Computed values

Sr2InRh3O8 in R3m, rhombohedral by r2SCAN shifted to the HSE06 gap → RI (long-wavelength limit) 2.19, ε∞ 4.80, refractive index n (λ = 589 nm) 2.29, optical birefringence (λ → ∞) 0.219, birefringence value (Δn) at λ = 589 nm 0.275, Abbe no. 14